DFT results

* Nd2Ti2O5S2 (I4/mmm): r2SCAN unit-cell volume 345.0 Å³, number of formula units Z 2
* CoHfO₃ (#148): r²SCAN+U unit-cell volume (hexagonal axes, 30 atoms) 346.8 Å³, volume per atom 11.56 Å³
* KTl (#194): PET-OMat-S (machine-learned potential) unit-cell volume (Z = 4) 334.5 Å³
* Ca₈Bi₄SO (#65): PBEsol+D3(BJ) unit-cell volume 754.7 Å³, number of formula units Z 2
* Nb₂PdTe₆ (#12): rev-vdW-DF2 unit-cell volume 483.3 Å³, number of atoms in the cell 18
* Mg₂ScAg (#139): PET-OMat-S (machine-learned potential) unit-cell volume 335.9 Å³, number of atoms in the cell 16
* HfTi₅N₆ (#12): PET-OMat-S (machine-learned potential) unit-cell volume 240.6 Å³, number of formula units Z 2
* NbWSi₄ (#2): PET-MAD-S 1.6 (machine-learned potential) unit-cell volume (Z = 1) 83.37 Å³